Computed values

crystal, space group, method, thermal pressure at 300 K (a) [MPa/K], thermal pressure at 300 K (b) [MPa/K], thermal pressure at 300 K (c) [MPa/K]
ZnV2O4, I41/a, r2SCAN+U, 2.8, 2.8, 3.4
CuMgVO4, Cmcm, r²SCAN, 3.9, 5.4, 5.4
BaCr2O4, Pmmn, r2SCAN+U, 2.1, 2.9, 2.5